r2SCAN predicts that orthorhombic MgO11Ti5 [Pnma] has a formation enthalpy of -3.24 eV atom⁻¹.

r2SCAN predicts that monoclinic CrNa2S6Ti2 [C2/m] has a magnetic moment of 0.36 μB per atom.

r²SCAN+rVV10 predicts that monoclinic C14H6Br2S4 [P2_1/c] has a DOS effective mass md* of the conduction band of 3.5 m0, a CB effective density of states at 300 K of 1.7e+20 cm⁻³, an E_CB2 − E_CB1 of 0.00 eV, a valence-band hole effective mass of 6.2 m0, a density-of-states mass md* for holes of 6.5 m0 and a hole effective density of states (Nv) at 300 K of 4.2e+20 cm⁻³.

r²SCAN+rVV10 with HSE06 band edges gives a film of fcc Pt (111) on orthorhombic BeSiN2 (010), coincidence cell 3 (remark: this method failed a lab check: a barrier's change between two metals on one substrate) an electron barrier height of 3.81 eV and a hole barrier height of 2.70 eV.

r2SCAN predicts that hexagonal C2PV3 [P6_3/mmc] has an unscreened Drude plasma frequency ħω_p of 4.43 eV, an unscreened plasma energy (minimum over polarisation directions) of 4.33 eV, an energy of the lowest plasmon mode of 23.69 eV, a Q_LSP (−ε′/ε″) at 633 nm of 0.26, a solar absorptance of an opaque sample of 42 % and a T_vis of a 10 nm film of 27 %.

r²SCAN+U gives monoclinic Co2LiO10P3 [P2_1/m] a θCW of 2.2 K.

r2SCAN gives orthorhombic In3MgZr2 [Cmmm] an electronic density of states at the Fermi level N(EF) of 0.39 per eV per atom.

r2SCAN gives hexagonal Ga3Ti2Zr3 [P6_3/mcm] an unscreened Drude plasma frequency ħω_p of 2.12 eV, an unscreened plasma energy (minimum over polarisation directions) of 1.83 eV, an energy of the lowest plasmon mode of 16.29 eV, a solar absorptance of an opaque sample of 46 %, a T_vis of a 10 nm film of 23 % and a hyperbolic bandwidth of 0.00 eV.

r²SCAN+U gives rhombohedral CeCr2O6V [R3] a valence-band separation Ev1 − Ev2 within the VBM spin channel of 1.16 eV and an energy separation between the spin-up and spin-down valence-band maxima of 1.86 eV.

r²SCAN+rVV10 predicts that rhombohedral DyI6K2Tl [R3] (remark: 4f levels left out) has an E_hull of 39 meV atom⁻¹, a calculated density of 4.41 g/cm³ and a formation energy with SOC of -1.410 eV atom⁻¹.

r²SCAN+rVV10 predicts that monoclinic BaCeSe4Tl2 [P2/m] has a Tl 6s orbital occupancy per atom of 1.9, a centroid of the occupied Tl 6s PDOS (E_VBM = 0) of -4.64 eV, a Tl 6p orbital occupancy per atom of 1.0, a Ba 5p orbital occupancy per atom of 6.0, a centroid of the occupied Ba 5p PDOS (E_VBM = 0) of -12.58 eV and a Ce 5d orbital occupancy per atom of 2.1.

r2SCAN predicts that orthorhombic AsInNi2 [Pbcm] has an As 4s orbital occupancy per atom of 1.7, a band center ε_4s − EF of occupied As states of -11.78 eV, an As 4p orbital occupancy per atom of 3.7 and a band center ε_4p − EF of occupied As states of -4.35 eV.

r²SCAN shifted to the HSE06 gap gives cubic Rb2GeF6 [Fm-3m] a direct absorption onset at α = 10 μm⁻¹ of 9.57 eV, a direct absorption coefficient at 589 nm of 0.00 per μm and a photovoltaic efficiency limit of a 0.5 μm film from direct optical transitions of 0.0 %.

r²SCAN+rVV10 predicts that tetragonal Ga2S2Te [I4_1md] has a formation enthalpy of -0.69 eV atom⁻¹.

r²SCAN+rVV10 gives orthorhombic W2C (010)/L12 VRh3 (111) a W_sep of 5.30 J/m2, a shortest nearest-neighbor distance across the interface of 2.05 Å and a contact potential difference Φ(W2C) − Φ(VRh3) of -0.38 eV.

r2SCAN gives trigonal AsFrO6Te [P312] a Te 5p orbital occupancy per atom of 1.3, a centroid of the occupied Te 5p PDOS (E_VBM = 0) of -4.83 eV, an O 2p orbital occupancy per atom of 5.0 and a centroid of the occupied O 2p PDOS (E_VBM = 0) of -2.00 eV.

r²SCAN+U and HSE06 gives triclinic FeMgO14P4V [P1] a static dielectric constant κ of 7.4.

r²SCAN+rVV10 predicts that tetragonal GaLa2NSr [P4/mmm] has a product of resistivity and electron mean free path along the least favourable axis of 31.1 ×10⁻¹⁶ Ω m².

r²SCAN+rVV10 with HSE06 band edges predicts that interstitial H in AgIn2PSe2 [I-4m2] has a (+1/0) defect level above the top of the valence band of 0.85 eV and a (+1/0) defect level below the bottom of the conduction band of 0.01 eV.

r²SCAN+U predicts that monoclinic Cr2O10P3 [P2_1/m] has an electronic density of states at the Fermi level N(EF) of 0.18 per eV per atom.

r²SCAN-L predicts that orthorhombic B3CHf2 [Imm2] has a D(E) averaged from about 0.2 eV below to about 0.2 eV above EF of 0.286 states/eV per atom.

r²SCAN+rVV10 gives the Cu3Au (111)/TiN (001) (rock salt structure) interface a W_sep of 1.74 J/m2, an interfacial work of adhesion (bounded above by 2γ of the metal) of 1.74 J/m2, an angle of contact of 86.1 ° and an interface distance d_int of 2.57 Å.

r2SCAN gives Nb5Mo4Au [P4/mmm] a Nb 4d orbital occupancy per atom of 4.2, a band center ε_4d − EF of occupied Nb states of -2.22 eV, a Mo 4d orbital occupancy per atom of 5.3, a band center ε_4d − EF of occupied Mo states of -2.11 eV, an Au 5d orbital occupancy per atom of 9.5 and a band center ε_5d − EF of occupied Au states of -5.42 eV.

r2SCAN gives trigonal CuHf2In2Ni3 [P3m1] an absorption cross section per unit volume of a small sphere in water from 400 to 700 nm of 12 μm²/μm³ and an absorption cross section per unit volume of a small sphere in water from 700 to 1350 nm of 8.0 μm²/μm³.